Calculated properties

According to HSE06, delafossite CuAlO2 (R-3m) (remark: with a line 77% as strong at 421 cm⁻¹) has a wavenumber of the most intense Raman band calculated with HSE06 of 773 1/cm.